DFT results

PdGe [P63/mmc] by r²SCAN => R(450 nm) 58 %, R(550 nm) 60 %, R(633 nm) 60 %, R(650 nm) 61 %
ordered Sc0.25Al0.75N [R3m] by vdW-DF => calculated minimum direct band gap 3.305 eV
PbTlAs3S6 [Fdd2] by r²SCAN => hull distance 0.0 meV atom⁻¹, cohesion energy 3.17 eV atom⁻¹, calculated density 4.88 g/cm3, DFT+SOC formation energy -0.291 eV atom⁻¹ [measured: density 5.09 g/cm³ (edenharterite, calculated from X-ray cell)]
CuZn2AlSe4 [I-42m] by r2SCANh => electronic part of the relative permittivity (εel) 6.24, wavenumber of the lowest optical phonon at the Γ point 69 cm-1, ω_max(Γ) with LO–TO splitting 377 cm-1
bixbyite indium(III) oxide, interstitial Co (Co_i) diffusion, charge state +2, unpaired electrons: 3 by HSE => migration barrier for 3D percolation 0.79 eV
SnSc2Se4 [C2/m] by r2SCAN+rVV10 => hull distance 64 meV atom⁻¹, cohesion energy 4.73 eV atom⁻¹, calculated density 4.77 g/cm3, DFT+SOC formation energy -1.479 eV atom⁻¹
Ac2CuSbS5 [Cmc21] by r²SCAN => hull distance 22 meV atom⁻¹, cohesion energy 4.67 eV atom⁻¹, calculated density 6.21 g/cm3, DFT+SOC formation energy -1.524 eV atom⁻¹
HgPd5Se [P4/mmm] by r²SCAN => shear modulus of elasticity 43 GPa, elastic modulus 117 GPa